Hf2PbBaO6 (No. 107) | MACE-MPA-0 (machine-learned potential) | unit cell volume (Z = 2) 295.3 Å³
Al2AsSb (No. 156) | r2SCAN | unit cell volume (8 atoms) 208.9 Å³